compound	space group	functional	remark	result
Ac<sub>4</sub>O<sub>4</sub>Se<sub>3</sub>	Amm2, no. 38	DFT (r2SCAN)	-	conventional cell volume (22 atoms) 514.8 Å³
W<sub>2</sub>MoCrN<sub>4</sub>	P3m1, no. 156	DFT (PBE)	doubtful	conventional cell volume 78.22 Å³; number of formula units Z 1; volume per atom 9.778 Å³
Cd<sub>3</sub>Hg<sub>3</sub>S<sub>3</sub>TeSe<sub>2</sub>	P31m, no. 157	PET-OMAD-S (machine-learned potential)	-	cell volume 331.4 Å³; number of atoms in the cell 12; volume per atom 27.62 Å³
C<sub>9</sub>Si<sub>7</sub>	Pm, no. 6	PET-MAD-S 1.6 (machine-learned potential)	-	volume of the conventional unit cell (Z = 1) 161.2 Å³
D023-ZrGa<sub>3</sub>	-	DFT (r2SCAN)	-	conventional cell volume 272.6 Å³; number of formula units Z 4; volume per atom 17.04 Å³
Si<sub>7</sub>C	P-43m, no. 215	DFT (PBEsol)	-	unit-cell volume 138.9 Å³; number of atoms in the cell 8; volume per atom 17.36 Å³
Ta2Pd	P4/nmm	vdW-DF3-opt2	-	unit cell volume 101.2 Å³; number of formula units Z 2
Rb<sub>4</sub>NaVWO<sub>4</sub>F<sub>8</sub>	Cm, no. 8	r²SCAN+rVV10	-	cell volume V 615.2 Å³; number of atoms in the cell 38
TaWCo6	Pmm2	DFT (PBEsol)	-	unit cell volume 91.47 Å³; number of atoms in the cell 8; volume per atom 11.43 Å³
CdMg4STe4	Imm2	DFT (r2SCAN)	-	unit cell volume 633.8 Å³; number of atoms in the cell 20; volume per atom 31.69 Å³
Pt2IrNiSi4	Pm	MACE-MPA-0 (machine-learned potential)	-	cell volume 114.6 Å³; number of formula units Z 1
Cu<sub>3</sub>Fe<sub>4</sub>ThO<sub>12</sub>	Im-3, no. 204	r²SCAN+U	-	unit cell volume 410.4 Å³; number of atoms in the cell 40; volume per atom 10.26 Å³
VPd<sub>9</sub>Sb<sub>2</sub>	P4/mmm, no. 123	DFT (r2SCAN)	-	volume of the unit cell (12 atoms) 188.4 Å³
Li<sub>2</sub>Al<sub>2</sub>SeS<sub>3</sub>	P1, no. 1	PET-OMAD-S (machine-learned potential)	-	unit-cell volume 162.6 Å³; number of formula units Z 1
chalcopyrite cadmium tin arsenide	-	DFT (PBEsol)	-	cell volume 448.3 Å³; number of formula units Z 4
Y<sub>5</sub>Ga<sub>2</sub>Ge<sub>2</sub>	Cmce, no. 64	DFT (r2SCAN)	-	cell volume (36 atoms) 890.6 Å³